Simulation summary

Task: estimate the DFT-HSE06 result for Hf2ZrVN4 [Pmm2] (on the lattice of Hf2ZrTaN4).
Answer: calculated band gap E_g 0.00 eV

Q: What does r2SCAN with HSE06's shift give for non-crystalline (Ta2O5)0.418(HfO2)0.582 (remark: a learned potential made the glass)?
A: The calculated optical band gap E_g from the Tauc plot is 4.70 eV and the refractive index at 633 nm is 2.081.

Task: estimate the HSE06 with spin–orbit coupling result for electron transport in Ga1 Li1 O8 Rh4 [F-43m, no. 216].
Answer: thermopower at 600 K for a doping level of 1e+18 cm⁻³ -605 uV/K, thermopower at 600 K for a doping level of 1e+19 cm⁻³ -408 uV/K, thermopower at 600 K for a doping level of 1e+20 cm⁻³ -217 uV/K and thermopower at 600 K for a doping level of 1e+21 cm⁻³ -73 uV/K

Task: estimate the DFT-r2SCAN result for LBO (LiB3O5) [Pna21].
Answer: electric field gradient (EFG) V_zz at lithium nuclei 0.198 ×10²¹ V/m², Li-site field-gradient asymmetry parameter 0.28, magnitude of C_Q(Li) 0.192 MHz and highest Li NQR frequency 0.097 MHz

Task: estimate the DFT-r2SCAN result for amorphous Si87Sc13 oxide (remark: a learned potential made the glass).
Answer: formation energy -2.995 eV/atom

Q: What does r2SCAN+rVV10 give for Ag1 Bi1 Se2 [I4_1/amd, no. 141]?
A: The average Bader volume of Ag is 20.1 Å³, the average Bader volume of Bi is 23.1 Å³ and the average Bader volume of Se is 27.5 Å³.

Task: estimate the DFT-r2SCAN result for Ir1 Rh2 Ta3 [P4/mmm, no. 123].
Answer: N(E_F) including spin-orbit coupling 0.71 per eV per atom and binding energy per atom relative to free atoms (SOC included) 7.13 eV/atom

Task: estimate the DFT-HSE06 result for an Au–Sb defect pair (Au_Si–Sb_Si) in diamond cubic Si.
Answer: pairing energy (E_F at the VBM, positive = bound) 0.05 eV, pairing energy (E_F at midgap, positive = bound) 0.51 eV, pairing energy (E_F at the CBM, positive = bound) 0.99 eV and pairing energy (neutral pair from neutral constituents, positive = bound) 1.08 eV

Q: What does optB88-vdW give for Mn1 S4 Se2 W2 [P3m1, no. 156] (remark: not the ground state)?
A: The density of states N(E) averaged over approximately E_F ± 0.2 eV is 0.266 states/eV per atom, the degree of spin polarisation around E_F is 66.72 % and the maximum atom-resolved spin moment is 1.252 Bohr magnetons.

Q: What does Boltzmann equation in the hybrid HSE06+D3 give for Al1 S1 Si1 [R-3m, no. 166]?
A: The max/min LTC anisotropy at 300 K (DFT-HSE06 + BTE) is 8.89, the HSE06 BTE fraction of phonon thermal conductivity arising from intermode tunneling at 300 K is 0.26 %, the HSE06-BTE average phonon linewidth normalized by frequency at 300 K is 0.52 %, the min. principal κ_L (300 K, BTE, HSE06) is 4.57 W/(m·K), the orientationally averaged κ_ph at T = 300 K from the BTE with HSE06 force constants is 28.57 W/(m·K) and the HSE06 mean lattice thermal conductivity κ_lat at 300 K including boundary scattering in 20 nm grains is 6.86 W/(m·K).

Task: estimate the r2SCAN+U result for Ca2 Mo3 O8 [P-1, no. 2] (temp. 300 K).
Answer: frequency ω at which the normalized cumulative κ_L of 100 nm grains reaches 50% 88 cm-1 and frequency ω at which the normalized cumulative κ_L of 100 nm grains reaches 90% 224 cm-1

Q: What does DFT (LDA) give for Mg5CdTe6 [P31m]?
A: The calculated band gap E_g is 1.81 eV.

Task: estimate the r2SCAN+rVV10 result for C17H21NO [P-1].
Answer: E_form -0.14 eV/atom

Task: estimate the DFT (LDA) result for Ga1 Mn4 Si4 Zn3 [Amm2, no. 38].
Answer: density of states N(E) averaged over approximately E_F ± 0.4 eV 0.462 states/eV per atom, degree of spin polarisation around E_F -20.39 % and maximum atom-resolved spin moment 2.218 Bohr magnetons

Task: estimate the r2SCAN with spin–orbit coupling result for electron transport in Cu2 Te3 Zr1 [C2/m, no. 12] (remark: The undoped crystal's own electrons and holes change the coefficient by 10 μV/K or more up to 10²⁰ per cm³ at 300 K, up to 10²⁰ at 600 K and up to 10²⁰ at 900 K, and the second set's often at heavier doping and lower temperature too. Those values hang on the overlap, and on giving electrons and holes the same relaxation time. r2SCAN can close a real gap. HSE06 gives these bands a gap of 0.19 eV).
Answer: thermopower at 600 K for a doping level of 1e+18 cm⁻³ -9 uV/K, thermopower at 600 K for a doping level of 1e+19 cm⁻³ -17 uV/K, thermopower at 600 K for a doping level of 1e+20 cm⁻³ -79 uV/K and thermopower at 600 K for a doping level of 1e+21 cm⁻³ -41 uV/K

Q: What does DFT-r2SCAN give for Au2 Ba3 In1 [P4/mmm, no. 123]?
A: The number of electrons in occupied 5p states per Ba atom is 6.0, the mean energy of the filled barium 5p states measured from the Fermi level is -14.20 eV, the number of electrons in occupied 5d states per Au atom is 9.9, the mean energy of the filled gold 5d states measured from the Fermi level is -4.48 eV, the number of electrons in occupied 5s states per In atom is 1.7 and the mean energy of the filled indium 5s states measured from the Fermi level is -4.91 eV.

Task: estimate the DFT-r2SCAN result for N1 Nb1 Pt1 Ti2 [P4/mmm, no. 123].
Answer: mean interband ε″ (800–2500 nm) 37

Q: What does r2SCAN with HSE06 band edges give for Mn on Ge's site in CdGeN2 [I-42d] (in equilibrium with the phases into which the crystal would decompose)?
A: The E_form at the VBM (q = 0) is 1.63 eV and the E_form at the VBM (q = -1) is 4.06 eV.

Task: estimate the DFT-r2SCAN result for a Mg–Sr defect pair (Mg_Hf–Sr_Hf) in monoclinic HfO2 [P2_1/c, no. 14] (remark: the host may rearrange around Mg_Hf–Sr_Hf(0)).
Answer: metastable ε(0/−) − E_v 0.41 eV

Task: estimate the HSE06+D3(BJ) result for C20H16Br4InS8Se8 [P-1, no. 2].
Answer: calculated band gap E_g 0.00 eV

Q: What does r2SCAN+rVV10 give for Ac2 Np1 Rb3 S6 [C2/m, no. 12]?
A: The E_form is -2.09 eV/atom.

Q: What does DFT-r2SCAN give for PdAuSn4 [P21/c]?
A: The E_form is -0.15 eV/atom.

Task: estimate the DFT-r2SCAN result for Au2 F8 Sr1 [I422, no. 97].
Answer: energy above the convex hull 7 meV/atom, cohesive energy per atom 3.50 eV/atom, density 5.78 g/cm^3 and formation energy E_f calculated with spin–orbit coupling (SOC) -2.100 eV/atom

Task: estimate the DFT-r2SCAN result for Cr2 Ga1 Se8 V2 [Imm2, no. 44].
Answer: free-carrier plasma frequency 0.31 eV, root mean square (RMS) electron velocity on the Fermi surface 1.05 ×10⁵ m/s, ρ_0 × λ 589 ×10⁻¹⁶ Ω m², minimum plasma frequency 0.22 eV, maximum plasma frequency 0.38 eV and ρλ product along the best axis 376 ×10⁻¹⁶ Ω m²

Q: What does DFT-HSE06 give for interstitial H (H_i) in Be2 Mg1 Te3 [Cc, no. 9]?
A: The ε(+/−) − E_v is 0.94 eV and the E_c − ε(+/−) is 1.82 eV.

Task: estimate the DFT-r2SCAN result for Mo5 Ta4 Ti1 [P4/mmm, no. 123].
Answer: density of states N(E) averaged over approximately E_F ± 0.4 eV 0.935 states/eV per atom

Q: What does revPBE+D3 give for Ba1 O11 Ti5 [P2_1/c, no. 14]?
A: The static k value is 55.9.
Measurements on it find a static permittivity of 41 (ceramic, at 10 GHz, hot pressed).

Task: estimate the GW (G0W0@r2SCAN) result for Ga1 In3 O6 [R-3, no. 148].
Answer: calculated band gap E_g 3.30 eV

Task: estimate the r2SCAN+U result for Cr1 Na2 O4 Rb1 [I-42m, no. 121].
Answer: magnitude of C_Q(Na) 4.87 MHz, highest Na NQR frequency 2.44 MHz, electric field gradient (EFG) V_zz at chromium nuclei 9.68 ×10²¹ V/m², Cr-site field-gradient asymmetry parameter 0.00, magnitude of C_Q(Cr) 35.1 MHz and highest Cr NQR frequency 17.6 MHz

Q: What does DFT-HSE06 give for La1 Sr4 [R-3m, no. 166]?
A: The B_0 is 14 GPa.

Task: estimate the DFT-r2SCAN result for TmPtP [P-6m2].
Answer: real part of the relative permittivity at 633 nm 3.1 and Im(ε) at 633 nm 15

Q: What does r2SCAN+rVV10 give for C10H8Er2N4O14S [C2/c, no. 15]?
A: The O–H nearest-neighbor distance is 0.97 Å, the N–H nearest-neighbor distance is 1.02 Å, the C–H nearest-neighbor distance is 1.08 Å, the C–O nearest-neighbor distance is 1.24 Å, the C–N nearest-neighbor distance is 1.32 Å and the O–S nearest-neighbor distance is 1.48 Å.